{"formula": "Fe8TaZrHf2", "sg": "#156", "xc": "r2SCAN with spin–orbit coupling", "MCA constant [MJ/m³]": 0.33, "magnetic anisotropy energy (MAE) [meV per magnetic atom]": 0.045, "magnetic anisotropy field H_K [T]": 0.81, "κ (magnetic hardness)": 0.63, "theoretical maximum energy product [kJ/m³]": 211, "spin magnetization [T]": 1.03}
{"formula": "ThMnRa2O6", "sg": "#225", "xc": "r2SCAN with spin–orbit coupling", "MCA constant [MJ/m³]": -0.049, "magnetic anisotropy energy (MAE) [meV per magnetic atom]": -0.047}
{"formula": "InFe2La2", "sg": "#127", "xc": "r2SCAN with spin–orbit coupling", "MCA constant [MJ/m³]": 0.91, "magnetic anisotropy energy (MAE) [meV per magnetic atom]": 0.34, "magnetic anisotropy field H_K [T]": 5.9, "κ (magnetic hardness)": 2.77, "theoretical maximum energy product [kJ/m³]": 30, "spin magnetization [T]": 0.39}
{"formula": "SnSrBa2N", "sg": "#123", "xc": "r2SCAN with spin–orbit coupling", "MCA constant [MJ/m³]": 0.24, "magnetic anisotropy energy (MAE) [meV per magnetic atom]": 0.12, "spin magnetization [T]": 0.06}
{"formula": "VRu2Ge", "sg": "#123", "xc": "r2SCAN with spin–orbit coupling", "MCA constant [MJ/m³]": -0.62}
{"formula": "IrCo5", "sg": "#38", "xc": "r2SCAN with spin–orbit coupling", "MCA constant [MJ/m³]": 2.15, "magnetic anisotropy energy (MAE) [meV per magnetic atom]": 0.18, "magnetic anisotropy field H_K [T]": 3.3, "κ (magnetic hardness)": 1.01, "theoretical maximum energy product [kJ/m³]": 524, "spin magnetization [T]": 1.62}
{"formula": "FeRh6Ir", "sg": "P4/mmm", "xc": "r2SCAN with spin–orbit coupling", "MCA constant [MJ/m³]": -0.96, "magnetic anisotropy energy (MAE) [meV per magnetic atom]": -0.66}
{"formula": "MnAu2Zn5", "sg": "I4/mmm", "xc": "r2SCAN with spin–orbit coupling", "MCA constant [MJ/m³]": 0.32, "magnetic anisotropy energy (MAE) [meV per magnetic atom]": 0.24}
{"formula": "PtFe", "sg": "#12", "xc": "r2SCAN with spin–orbit coupling", "MCA constant [MJ/m³]": 4.53, "magnetic anisotropy energy (MAE) [meV per magnetic atom]": 0.79, "magnetic anisotropy field H_K [T]": 7.8, "κ (magnetic hardness)": 1.63, "theoretical maximum energy product [kJ/m³]": 425, "spin magnetization [T]": 1.46, "experimental value": "PtFe (L1_0, P4/mmm): magnetic anisotropy constant = 7 MJ/m³ (uniaxial); PtFe (P4/mmm): saturation magnetisation = 1.43 T (298 K)"}
{"formula": "Cr3RbO8", "sg": "#12", "xc": "r2SCAN with spin–orbit coupling", "MCA constant [MJ/m³]": 0.040, "magnetic anisotropy energy (MAE) [meV per magnetic atom]": 0.047}
{"formula": "Co10Fe4CrGe5", "sg": "#166", "xc": "r2SCAN with spin–orbit coupling", "MCA constant [MJ/m³]": 0.037, "magnetic anisotropy energy (MAE) [meV per magnetic atom]": 0.0036, "magnetic anisotropy field H_K [T]": 0.066, "κ (magnetic hardness)": 0.15, "theoretical maximum energy product [kJ/m³]": 70, "spin magnetization [T]": 1.41}
{"formula": "CuSrF6", "sg": "#2", "xc": "r2SCAN with spin–orbit coupling", "MCA constant [MJ/m³]": 0.16, "magnetic anisotropy energy (MAE) [meV per magnetic atom]": 0.098}
{"formula": "Ga4ZnCo5", "sg": "#123", "xc": "r2SCAN with spin–orbit coupling", "MCA constant [MJ/m³]": 0.69, "magnetic anisotropy energy (MAE) [meV per magnetic atom]": 0.10}
{"formula": "La6RhO12", "sg": "R-3", "xc": "r2SCAN with spin–orbit coupling", "MCA constant [MJ/m³]": 0.68, "magnetic anisotropy energy (MAE) [meV per magnetic atom]": 1.3, "spin magnetization [T]": 0.12}
{"formula": "Ir4FeY2P3", "sg": "#115", "xc": "r2SCAN with spin–orbit coupling", "MCA constant [MJ/m³]": 0.62, "magnetic anisotropy energy (MAE) [meV per magnetic atom]": 0.62}